Computed values

r²SCAN gives CsRbNiH<sub>4</sub> (I-4m2) a cell volume V (14 atoms) of 302.3 Å³ and a volume per atom of 21.59 Å³.